DFT results

MnFe3O5 (Cmcm) / r2SCAN+U / unit cell volume (Z = 4) 368.3 Å³
TiNi5 (F-43m) / MACE-MPA-0 (machine-learned potential) / volume of the conventional unit cell (24 atoms) 284.9 Å³ / volume per atom 11.87 Å³
CoAlO3 (R-3) / r²SCAN / volume of the unit cell (hexagonal axes, Z = 6) 255.6 Å³
Na5CuO4 (C2/m) / PBEsol+U+D3(BJ) / cell volume (20 atoms) 268.3 Å³
Ba2ZnCdSn2 (C2/m) / r²SCAN / cell volume (24 atoms) 795.4 Å³
MnNbBr6 (P-31m) / r2SCAN+U / volume of the conventional unit cell 257.1 Å³ / number of atoms in the cell 8
RuCuGa2 (Fm-3m) / r²SCAN / conventional cell volume (Z = 4) 213.8 Å³
Cu2CdSiTe3S (Pc) / GGA-PBEsol / unit-cell volume 400.0 Å³ / number of atoms in the cell 16
NaSc6OsI12 (R-3) / r²SCAN / cell volume V (hexagonal axes, Z = 3) 2084 Å³
Zn4Hg2S5Se (P3m1) / Stillinger-Weber (force field) / cell volume 262.0 Å³ / number of atoms in the cell 12
WPt5 (Cmmm) / r²SCAN / unit cell volume 183.8 Å³ / number of formula units Z 2 / volume per atom 15.32 Å³
Hf2GeN4 (Fd-3m) / r²SCAN / cell volume V 680.4 Å³ / number of formula units Z 8
C6H18B3Cl6N3Si3 (R3c) / rVV10 / unit-cell volume (hexagonal axes) 2950 Å³ / number of atoms in the cell 234 / volume per atom 12.61 Å³
Zn4Bi2IBr (I-4) / LDA / conventional cell volume 468.4 Å³ / number of formula units Z 2 / volume per atom 29.28 Å³
MoI3 (Pmmn) / r2SCAN+D4 / unit cell volume 593.0 Å³ / number of formula units Z 4
ScSb3Se4S2 (Pm) / rev-vdW-DF2 / unit-cell volume 256.9 Å³ / number of formula units Z 1
PuGeF6 (Fm-3m) / r²SCAN / conventional cell volume (32 atoms) 667.5 Å³
Sn5Se5S (C2/m) / GGA-PBEsol / volume of the conventional unit cell (22 atoms) 575.8 Å³
Bi2SnSe4 (R-3m) / HSE06+D3 / volume of the conventional unit cell (hexagonal axes, 21 atoms) 566.6 Å³
Sr4ZrTi3O12 (Pmmm) / r2SCANh / cell volume 248.2 Å³ / number of formula units Z 1
Co2Pt3Ni2 (I4mm) / HSE06 (remark: doubtful: the cell isn't fully relaxed) / cell volume (Z = 2) 187.1 Å³ / volume per atom 13.37 Å³
Cs3SrV2F9 (P-3m1) / r2SCAN+U / unit cell volume 259.8 Å³ / number of formula units Z 1
Th(CO3)2 (C2/c) / r2SCAN+rVV10 / unit cell volume 415.8 Å³ / number of formula units Z 4
FeSi (Fm-3m) / GGA-PBEsol (remark: not the ground state) / volume of the unit cell 101.7 Å³ / number of atoms in the cell 8 / volume per atom 12.71 Å³